| Compound | Space group | Theory | Phonon-limited resistivity at 300 K along the best direction [μΩ cm] |
|---|---|---|---|
| Zr4BN3 | Pm-3m | r2SCAN | 23.18 |